Simulation summary

[GGA-PBEsol] monoclinic Ag₂HgSnS₂Se₂ [#8]: unit cell volume = 818.7 Å³, number of formula units Z = 4, volume per atom = 25.58 Å³